Simulation summary

ordered In₀.₂Ga₀.₄Al₀.₄As (I4̄m2), +1.5% uniaxial strain parallel to [110] by HSE06 => calculated Eg 1.4 eV
C₃H₅ClN₄O₄ (P2₁/c) by HSE06 => calculated Eg 3.3 eV
beta-molybdenum monoboride, under biaxial strain of +0.8% in the (001) plane by revTPSS => calculated Eg 0.0 eV; vs expt.: unstrained MoB (β, Cmcm): band gap 0 eV (metallic, no gap)
ordered Mg₀.₂₅Cd₀.₂₅Hg₀.₅Se (Pmm2) by HSE06 => calculated Eg 0.9 eV
C8H8O5 (P-1) by HSE06 => calculated Eg 4.7 eV
Cu3V1.5As0.5O8 (P-1), random alloy by HSE06 => calculated Eg 3.4 eV
TiTaVO6 (P42nm) by HSE06 => calculated Eg 2.7 eV
Ce2UNpN4 (P2/m) by HSE06 => calculated Eg 0.0 eV
Ag2Au3Zn (P4/mmm), on the lattice of Ag2Pd3Zn by HSE06 => calculated Eg 0.0 eV
Ag1 Cu2 In1 S4 (I4̄2m) by HSE06 => calculated Eg 0.0 eV
Au3 K1 Na2 P2 (R3̄m) by revPBE0 => calculated Eg 1.8 eV
Li1 Pd3 Sr3 (Cmcm), [010], [100] shear strain component = +3.6% by r²SCAN => calculated Eg 0.0 eV